DFT results

HSE06 gives CuAl2-type AgIn2 a volume of the unit cell (12 atoms) of 272.2 Å³.

r2SCAN gives Pd3Ag2Sn intermetallic (Cmmm) a volume of the conventional unit cell (12 atoms) of 198.1 Å³ and a volume per atom of 16.51 Å³.

r2SCAN predicts that Ta2Co3Ni3 intermetallic (Pmmm) has a conventional cell volume (Z = 1) of 94.72 Å³.

r2SCAN predicts that SrPd2Al intermetallic (Pmmn) has a volume of the conventional unit cell (8 atoms) of 176.8 Å³.

r2SCAN+U+rVV10 predicts that Br2IMo (Cmcm) has a volume of the unit cell of 524.0 Å³, a number of atoms in the cell of 16 and a volume per atom of 32.75 Å³.

PBE gives La2RuAlO6 (lanthanum ruthenium aluminum oxide) (I4/m) a cell volume of 237.5 Å³, a number of formula units Z of 2 and a volume per atom of 11.87 Å³.

MACE-MPA-0 (machine-learned potential) predicts that La2O7Ti2 pyrochlore has a volume of the unit cell of 1152 Å³, a number of atoms in the cell of 88 and a volume per atom of 13.09 Å³.

HISS gives RbErTe2 (R-3m) a unit cell volume (hexagonal axes) of 444.2 Å³, a number of atoms in the cell of 12 and a volume per atom of 37.02 Å³.